First-principles data

rhombohedral NaAgBi₂S₄ (#166) | r²SCAN | D_calc 6.10 g/cm³ | energy above the convex hull of competing phases 6 meV per atom | cohesive energy of the solid 3.12 eV atom⁻¹
orthorhombic Ni₂PtGa₃ (#65) | r²SCAN | D_calc 9.54 g/cm³ | cohesive energy of the solid 4.41 eV atom⁻¹ | total density of states (TDOS) at E_F 0.35 per eV per atom
tetragonal Sc₂Ni₂B₂C₃ (#139) | r²SCAN | D_calc 4.72 g/cm³ | cohesive energy of the solid 6.26 eV atom⁻¹ | total density of states (TDOS) at E_F 0.45 per eV per atom
TiNbH6 (Pm-3) | r²SCAN | D_calc 5.10 g/cm³ | energy above the convex hull of competing phases 192 meV per atom | cohesive energy of the solid 3.26 eV atom⁻¹ | total density of states (TDOS) at E_F 0.25 per eV per atom
tetragonal Zr₄CdTl (#141) | r²SCAN+rVV10 | D_calc 8.47 g/cm³ | cohesive energy of the solid 4.75 eV atom⁻¹ | total density of states (TDOS) at E_F 0.655 per eV per atom
monoclinic Rb(HF)F·H₂O (#4) | r²SCAN+rVV10 | D_calc 2.93 g/cm³ | energy above the convex hull of competing phases 29 meV per atom | cohesive energy of the solid 3.61 eV atom⁻¹
hexagonal In₃PO₄ (#173) | r²SCAN+rVV10 | D_calc 5.29 g/cm³ | energy above the convex hull of competing phases 66 meV per atom | cohesive energy of the solid 4.53 eV atom⁻¹
orthorhombic Mn₅Ga₂Sn (#44) | r²SCAN+rVV10 | D_calc 7.40 g/cm³ | cohesive energy of the solid 3.48 eV atom⁻¹ | total density of states (TDOS) at E_F 0.45 per eV per atom
tetragonal Gd₂YbSnC (#123) | r²SCAN | D_calc 8.62 g/cm³ | energy above the convex hull of competing phases -40 meV per atom | cohesive energy of the solid 4.87 eV atom⁻¹ | total density of states (TDOS) at E_F 0.78 per eV per atom
hexagonal TiFe₆Ga₆ (#191) | r²SCAN | D_calc 7.47 g/cm³ | cohesive energy of the solid 4.03 eV atom⁻¹ | total density of states (TDOS) at E_F 0.392 per eV per atom
tetragonal Ac₂Se (#129) | GGA-PBE | D_calc 7.74 g/cm³ | energy above the convex hull of competing phases 87 meV per atom | cohesive energy of the solid 4.48 eV atom⁻¹ | total density of states (TDOS) at E_F 1.30 per eV per atom
tetragonal LiCuF₄ (#140) | r²SCAN | D_calc 3.88 g/cm³ | energy above the convex hull of competing phases 91 meV per atom | cohesive energy of the solid 3.60 eV atom⁻¹